First-principles data

crystal & symmetry & system & theory & remark & result \\
\hline
Al23B50 & P-1 & - & r2SCAN meta-GGA & - & bulk modulus 195 GPa \\
Zn5Ga2S8 & I-4m2 & - & GGA-PBEsol & - & calculated band gap 1.87 eV \\
K$_{3}$O$_{8}$P$_{2}$Sm & P2$_{1}$/m, No. 11 & V$_{Sm}$ center & r²SCAN with HSE06 band edges & further charges may be stable; By its imaginary polar vibration the perfect crystal would distort at 0 K, and these numbers are for the undistorted form; 4f levels left out & transition level above valence band (-2/-3) 2.58 eV; transition level below conduction band (-2/-3) 4.26 eV \\
rock-salt NTm & - & temp. 300 K & r2SCAN meta-GGA & - & cubic forces at classical thermal displacements percent of harmonic 11; four phonon percent of heat carrying phonons scattering 13; tunnelling percent of conductivity 0.00 \\